Calculated properties

Q: What does DFT-r2SCAN give for neutral Va(Ga) in Ga16Ru7Sc6 in Fm-3m, No. 225 (at (0.12, 0.12, 0.12), Wyckoff 32f, μ_Ga at the Ga-rich limit)?
A: The unrelaxed formation energy is 1.90 eV and the change of net moment is 0.0 μB.

Task: estimate the r²SCAN+U result for neutral Va(P) in BaNi2O8P2 in R-3, No. 148 (P-rich).
Answer: unrelaxed formation energy 15.96 eV and change of net moment 1 μB

Task: estimate the DFT-r2SCAN result for neutral Va(P) in BeP2 (beryllium diphosphide) in P41212, No. 92 (8b site (0.01, 0.98, 0.63), under P-rich conditions).
Answer: unrelaxed formation energy 3.59 eV and change of net moment 1 μB

Task: estimate the DFT-r2SCAN result for neutral Va(Se) in HfSiSe (hafnium silicon selenide) in P4/nmm, No. 129 (Se-rich).
Answer: unrelaxed formation energy 4.06 eV

Q: What does DFT-r2SCAN give for neutral Va(Fe) in Al3Fe4Ga in Pmmm, No. 47 (under Fe-rich growth conditions, 1a site at x = 0, y = 0, z = 0)?
A: The unrelaxed formation energy is 1.15 eV and the change of net moment is 2.7 μB.

Q: What does DFT-r2SCAN give for a neutral O vacancy in Ba2InNbO6 in Fm-3m (O-rich)?
A: The unrelaxed formation energy is 6.04 eV and the change of net moment is 0.0 μB.

Task: estimate the DFT-r2SCAN result for neutral Va(Cu) in Cu6O8Zn in Fm-3m, No. 225 (Cu-rich).
Answer: unrelaxed formation energy 3.39 eV and change of net moment -1.2 μB

Task: estimate the DFT-r2SCAN result for neutral Va(Tl) in Li2Tl in Cmcm, No. 63 (Tl-rich).
Answer: unrelaxed formation energy 1.46 eV

Q: What does DFT-r2SCAN give for neutral Va(Pb) in AgDyPb in P63mc, No. 186 (Pb-rich) (remark: ends as Ag on Pb's site beside a vacancy of Ag)?
A: The unrelaxed formation energy is 3.10 eV and the change of net moment without 4f moments is 0.0 μB.

Q: What does DFT-r2SCAN give for neutral Va(La) in La10O3Si8 in P6/mmm, No. 191 (Wyckoff position 6l (0.21, 0.42, 0), in the La-rich limit)?
A: The unrelaxed formation energy is 3.38 eV.

Task: estimate the DFT-r2SCAN result for neutral Va(Ba) in B2BaO13S3 in Pnma, No. 62 (Ba-rich).
Answer: unrelaxed formation energy 13.29 eV and change of net moment 2 μB

Q: What does DFT-r2SCAN give for a neutral O vacancy in black dioptase (CuSiO3) in R-3 (site 18f at 0.02 0.72 0.43, O-rich)?
A: The unrelaxed formation energy is 5.07 eV and the change of net moment is 0.0 μB.

Task: estimate the DFT-r2SCAN result for neutral Va(V) in Te4V3 in C2/m, No. 12 (under V-rich growth conditions, 2a site at x = 0, y = 0, z = 0).
Answer: unrelaxed formation energy 1.31 eV and change of net moment -4.9 μB

Q: What does DFT-r2SCAN give for a neutral Mg vacancy in MgAl2O4 spinel in Fd-3m (Mg-rich)?
A: The unrelaxed formation energy is 10.21 eV and the change of net moment is 2 μB.

Q: What does r²SCAN+rVV10 give for neutral Va(Ta) in Ni3S16Ta4 in C2/m, No. 12 (4i site at (0.28, 0, 0.41), Ta-rich conditions) (remark: Another defect let the crystal relax to a form that is 6 meV per atom lower, so the crystal may be unstable, though in a metal so small a gain may come from the sampling of k-points)?
A: The unrelaxed formation energy is 7.20 eV and the change of net moment is 0.0 μB.

Task: estimate the DFT-r2SCAN result for neutral Va(Al) in AlGa7O12 in P-1, No. 2 (Al-rich).
Answer: unrelaxed formation energy 14.66 eV and change of net moment 3 μB

Q: What does DFT-r2SCAN give for a neutral Ge vacancy in Ni2GeSi in P21/m (Ge-rich)?
A: The unrelaxed formation energy is 1.68 eV and the change of net moment is 0.0 μB.

Task: estimate the DFT-r2SCAN result for a neutral Al vacancy in Ba3Al4O9 in P-1 (site 2i at 0.43 0.82 0.91, Al-rich).
Answer: unrelaxed formation energy 13.27 eV and change of net moment 1 μB

Q: What does DFT-r2SCAN give for neutral Va(Mo) in MoSiZr in Pnma, No. 62 (Mo-rich)?
A: The unrelaxed formation energy is 2.68 eV and the change of net moment is 0.0 μB.

Task: estimate the DFT-r2SCAN result for a neutral Sc vacancy in LaScSi in I4/mmm (Sc-rich).
Answer: unrelaxed formation energy 2.37 eV and change of net moment -3.2 μB

Task: estimate the DFT-r2SCAN result for neutral Va(Ir) in IrNbSn in F-43m, No. 216 (Ir-rich).
Answer: unrelaxed formation energy 4.80 eV

Q: What does r²SCAN+rVV10 give for neutral Va(O) in Bi2O2Sr5 in P4/mmm, No. 123 (O-rich)?
A: The unrelaxed formation energy is 6.77 eV.

Q: What does r²SCAN+rVV10 give for neutral Va(Te) in PrSbTe in P4/nmm, No. 129 (Te-rich)?
A: The unrelaxed formation energy is 2.88 eV and the change of net moment without 4f moments is 0.0 μB.

Task: estimate the DFT-r2SCAN result for a neutral B vacancy in Nb3B3C in Cmcm (site 4c at 0 0.48 0.25, B-rich).
Answer: unrelaxed formation energy 1.19 eV and change of net moment 0.0 μB